{"compound": "RbLiHgTe2", "space_group": "I-4m2", "method": "DFT-HSE06", "computed E_g [eV]": 1.4}
{"compound": "AgIr4La6", "space_group": "Cmcm", "method": "DFT-r2SCAN", "computed E_g [eV]": 0.0}
{"compound": "CdZn2Mg2S2Te3", "space_group": "Cm", "method": "evGW0@r2SCAN", "computed E_g [eV]": 2.4}
{"compound": "PdSn", "space_group": "Pnma", "system": "(110) surface, 5.0 Å film", "method": "DFT-HSE06", "computed E_g [eV]": 0.0, "experimental value": "bulk PdSn (B31, Pnma): band gap 0 eV (a metal, no gap)"}
{"compound": "InTlCl2F4", "space_group": "C2/m", "method": "CAM-B3LYP", "computed E_g [eV]": 5.4}
{"compound": "V2NbS6", "space_group": "C2/m", "method": "DFT-HSE06", "computed E_g [eV]": 0.0}
{"compound": "GeSnO3", "space_group": "R-3", "system": "on the lattice of CdSnO3", "method": "r2SCAN0", "computed E_g [eV]": 2.8}
{"compound": "Cd3Ni2Zr", "space_group": "P6/mmm", "system": "using the ZrNi2Zn3 cell parameters", "method": "DFT (LDA)", "computed E_g [eV]": 0.0}